Simulation summary

At the HSE06 with spin–orbit coupling level, electrons in GaMoO4F [P4/nmm] shows a thermoelectric power (TEP) at room temperature with doping of 1e+18 per cubic centimetre of -629 μV K⁻¹, a thermoelectric power (TEP) at room temperature with doping of 1e+19 per cubic centimetre of -431 μV K⁻¹, a thermoelectric power (TEP) at room temperature with doping of 1e+20 per cubic centimetre of -238 μV K⁻¹ and a thermoelectric power (TEP) at room temperature with doping of 1e+21 per cubic centimetre of -76 μV K⁻¹.